First-principles data

Compound, Symmetry, System, experiment, Method, Remark, Result
inverse perovskite PbBa3O (110) surface, -, "outermost layer half a layer of Ba, subsurface BaPbO", -, r²SCAN+rVV10, -, workfunction 1.84 eV
NaTa3N5, Cmcm, -, -, r2SCAN, -, Im ε_inter at ħω = 3 eV 5.3; Im ε_inter at ħω = 5 eV 9.2
W5Mo, Cmmm, -, -, r2SCAN, "metallic, and in good metals electrons carry most of the heat", Pugh ratio (K/G) 2.01; speed of longitudinal sound waves 5.42 km/s; shear sound velocity 2.97 km/s; Debye-averaged speed of sound 3.31 km/s; Debye temperature 392 K; κ_min 1.0 W m-1 K-1
tetragonal Cr2PrSi2C, P4/mmm, -, -, r2SCAN, -, crystal density 5.89 g/cm3
monoclinic CuBiSrS3, P2_1/m, -, -, r2SCAN, -, high-frequency dielectric constant 7.48; lattice contribution to the static dielectric constant 22.6; index of refraction (n) 2.73; Δn 0.442; below-gap reflectance 0.216; electronic dipole polarizability 23.2 Å³ per formula unit
hexagonal Cd2Ba, P6/mmm, -, -, PBEsol, -, average distance from each atom to its closest neighbor 3.182 Å; lattice parameter along the a axis 5.161 Å; lattice parameter c 3.993 Å; mean bond length between the Cd site and its 3 nearest neighbours 2.980 Å
NaAlO2, I-42d, -, NaAlO2 (Pna21): density = 2.69 g/cm³, r2SCAN, -, crystal density 2.807 g/cm3; average distance from each atom to its closest neighbor 1.909 Å; lattice parameter along the a axis 5.025 Å; lattice parameter c 7.680 Å; mean bond length between the Al site and its 4 nearest neighbours 1.763 Å
monoclinic AgCu2Ba8, C2/m, -, -, r2SCAN, -, V/N 52.0 Å³ per atom
α-alumina, R-3c, Zr_{Al}-Cl_{O}, -, HSE06, some electrons of Cl_O–Zr_Al(-3) may be the host's own, magnetic moment (q = -3) 1 μB
triclinic GaAu6Ge, P-1, -, -, r2SCAN, -, NN Au–Ga separation 2.63 Å; NN Au–Ge separation 2.82 Å
tetragonal ZnPd3La2Si4, P-4m2, -, -, r2SCAN, -, V/N 18.4 Å³ per atom
fenaksite (FeNaKSi4O10), -, -, -, r²SCAN+U, -, single-crystal elastic constant C45 -2.2 GPa; single-crystal elastic constant C46 -1.8 GPa; single-crystal elastic constant C56 -2.2 GPa
monoclinic AcPm2Cs3Te6, C2/m, -, -, r²SCAN+rVV10, 4f levels left out, ΔE_hull 5 meV atom⁻¹; crystal density 5.51 g/cm3; formation energy per atom including spin-orbit coupling -1.695 eV/atom
rhombohedral AgNaF6, R-3m, P = 1.5 GPa, -, HSE06+BSE, -, exciton binding energy (lowest direct state) 3.263 eV; photon energy of the first optically allowed exciton resonance 2.524 eV
tetragonal CoFe8BaSi4, I4/mcm, -, -, r2SCAN, -, formation energy -0.17 eV/atom
tetragonal La2AsSe, P4/mmm, -, -, AM05, -, lowest q = 0 optical phonon frequency ν_opt (minus sign if imaginary) 77.77 1/cm